Simulation summary

monoclinic KSe2Tl3 in C2/m / r²SCANh / computed least direct gap: 1.75 eV / computed band gap with spin-orbit coupling: 0.84 eV / density: 6.71 g/cm³ / energy above competing phases: 25 meV/atom
NaAg2Cl3 in I4/mmm, (001) surface, 16.4 Å film / r²SCAN+rVV10 / surface energy: 0.36 J/m2
trigonal Ga2Mg2S2Se3 in P-3m1 / MGGAC / mean electron effective mass: 0.23 m_e
monoclinic CrCuF6Li in C2/c / r²SCAN+U / volume: 10.5 Å³/atom
orthorhombic CuO2Ra in Cmcm / r²SCAN+U / volume: 17.7 Å³/atom
monoclinic C19H18O in C2 / r²SCAN + spin-orbit coupling / valence spin splitting: 0.00 meV / conduction spin splitting: 0.00 meV
InGaSb2 in Pmc21, (110) surface, 11.6 Å film / HSE06 / computed smallest direct gap: 1.196 eV; vs expt.: bulk Ga0.5In0.5Sb (alloy, F-43m): band gap = 0.34 eV
SrGaSb in P3m1 / r²SCAN / formation energy: -0.75 eV/atom
Sc6VO12 in R-3 / HSE06 / sizes of the largest moments within atomic spheres (O): 0.16 μB / sizes of the largest moments within atomic spheres (V): 0.11 μB
Rb2Ce2TiS6 in C2/m / r²SCAN+rVV10 / nearest neighbours (Ti–S): 2.48 Å / nearest neighbours (Ce–S): 2.81 Å / nearest neighbours (Rb–S): 3.28 Å
orthorhombic Ag2BaO3 in Pmmn / r²SCAN / nearest neighbours (Ag–O): 2.08 Å / nearest neighbours (Ba–O): 2.64 Å
tetragonal MoNb3Ta4 in P4/mmm / r²SCAN / density: 12.91 g/cm³ / mean distance to the nearest neighbour: 2.825 Å / lattice constant a: 3.273 Å / lattice constant c: 13.19 Å / mean distance from the Ta site to its first shell of neighbours: 2.957 Å
monoclinic O9P2Ti2 in C2/m, calculated at 300 K / r²SCAN / frequency below which heat is carried (50%): 85 cm-1 / frequency below which heat is carried (90%): 258 cm-1
Li2FeO3 in C2/m / r²SCAN+U / mean electron effective mass: 2.70 m_e
SrGeTeO6 in P312, (11-22) surface, ending in O over 2 O / r²SCAN / outer atoms move out from slab middle (O): -0.20 Å
rhombohedral BY2 in R-3m, in the Y2C lattice / GGA-PBEsol (remark: without LO-TO splitting) / highest zone-center phonon frequency: 451 cm-1
wurtzite GaN in P63mc, Pb on Ga's site, in the growth that favours it most / r²SCAN with HSE06 band edges / formation energy with Fermi level at valence band top (charge +1): 1.84 eV
orthorhombic Cu2HfIn3NiZr2 in Amm2 / r²SCAN / unscreened plasma energy of free electrons: 2.40 eV / least unscreened plasma energy over polarisations: 1.79 eV / lowest plasmon: 14.08 eV / sunlight absorbed by an opaque piece: 45 % / daylight through a 10 nm film: 22 % / width of hyperbolic range: 0.00 eV
orthorhombic C2CaFe2La in Imma / HSE06 / density of states within about 0.4 eV of the Fermi level: 0.425 states/eV per atom / shear modulus (Hill average): 38.06 GPa / Young's modulus (Hill average): 99.10 GPa / highest zone-centre vibration of the computed cell: 680.0 cm⁻¹ / energy of mixing from CaFeC and LaFeC in the P4/nmm structure: 11.19 meV/atom / Poisson's ratio (Hill average): 0.302
RaNH in I4mm / r²SCAN / formation energy: -0.60 eV/atom
cubic CoAl(100) contact to orthorhombic SrBi2Ta2O9(100) / r²SCAN+rVV10 with HSE06 band edges (remark: this method failed a lab check: a barrier's change between two metals on one substrate) / electron barrier: 0.707 eV / hole barrier: 3.03 eV
PbZn7O8 in P3m1, +4.5% biaxial strain in the (0001) plane / GGA-PBEsol / volume: 13.3 Å³/atom
orthorhombic Al3Zr2 in Fdd2, (151)-oriented surface / r²SCAN / surface energy: 1.82 J/m2
Gd2.167Y0.833GaO6 in Cmc21, configurationally random alloy / r²SCAN / mixing energy: 1.3 meV/atom / interaction parameter: 0.021 eV per shared site / density: 7.04 g/cm³ / volume above Vegard's law: 0.0 %